First-principles data

Q: What does DFT (r2SCAN) give for MgPtTeO6 in P42nm (remark: without LO-TO splitting)?
A: The highest phonon wavenumber at q = 0 (without LO–TO splitting) is 781 cm⁻¹.

Task: estimate the MACE-MPA-0 (machine-learned potential) result for CdNbO3 in R-3 (remark: without LO-TO splitting).
Answer: highest phonon wavenumber at q = 0 (without LO–TO splitting) 710 cm⁻¹

Task: estimate the r2SCAN+rVV10 result for AlAgTeSe in I212121, No. 24 (remark: without LO-TO splitting).
Answer: highest phonon wavenumber at q = 0 (without LO–TO splitting) 351 cm⁻¹

Task: estimate the DFT (r2SCAN) result for yttrium lutetium copper oxide (YLuCuO2) in I4mm, No. 107 (remark: without LO-TO splitting).
Answer: highest phonon wavenumber at q = 0 (without LO–TO splitting) 557 cm⁻¹

Q: What does DFT (PBEsol) give for intermetallic Ti3V3MoNi in R-3, No. 148 (remark: without LO-TO splitting)?
A: The highest phonon wavenumber at q = 0 (without LO–TO splitting) is 334 cm⁻¹.

Task: estimate the DFT (PBEsol) result for Y2SbO2 in I4/mmm, No. 139 (at the lattice parameters of Y2BiO2) (remark: without LO-TO splitting).
Answer: highest phonon wavenumber at q = 0 (without LO–TO splitting) 531 cm⁻¹

Task: estimate the DFT (r2SCAN) result for ordered Mg0.75Zn0.25Te in I-42m, No. 121 (remark: without LO-TO splitting).
Answer: highest phonon wavenumber at q = 0 (without LO–TO splitting) 274 cm⁻¹

Task: estimate the DFT (r2SCAN) result for In2B3As4Sb in Cm (remark: without LO-TO splitting).
Answer: highest phonon wavenumber at q = 0 (without LO–TO splitting) 610 cm⁻¹

Q: What does r2SCAN+rVV10 give for yttrium indium selenide (YInSe2) in R-3m, No. 166 (remark: without LO-TO splitting)?
A: The highest phonon wavenumber at q = 0 (without LO–TO splitting) is 204 cm⁻¹.

Task: estimate the DFT (r2SCAN) result for cadmium aluminum oxide (CdAl4O7) in C2/c, No. 15 (remark: without LO-TO splitting).
Answer: highest phonon wavenumber at q = 0 (without LO–TO splitting) 926 cm⁻¹

Task: estimate the DFT (PBEsol) result for TaMo8 in I4/mmm (at 4.5 GPa) (remark: without LO-TO splitting).
Answer: highest phonon wavenumber at q = 0 (without LO–TO splitting) 281 cm⁻¹

Task: estimate the DFT (PBEsol) result for cesium potassium bromide (CsK2Br3) in Immm, No. 71 (remark: without LO-TO splitting).
Answer: highest phonon wavenumber at q = 0 (without LO–TO splitting) 118 cm⁻¹

Task: estimate the DFT (r2SCAN) result for Mg3ZnCd in Imm2 (at 2 GPa) (remark: without LO-TO splitting).
Answer: highest phonon wavenumber at q = 0 (without LO–TO splitting) 296 cm⁻¹

Q: What does rVV10 give for Si2H8NO2P in P21/c (remark: without LO-TO splitting)?
A: The highest phonon wavenumber at q = 0 (without LO–TO splitting) is 2974 cm⁻¹.

Task: estimate the hybrid DFT (HSE06) result for MgAu5As in P4/mmm (on the lattice of MgPt5As) (remark: without LO-TO splitting).
Answer: highest phonon wavenumber at q = 0 (without LO–TO splitting) 301 cm⁻¹

Q: What does DFT (PBEsol) give for GdC2 in C2/m (remark: without LO-TO splitting)?
A: The highest phonon wavenumber at q = 0 (without LO–TO splitting) is 1733 cm⁻¹.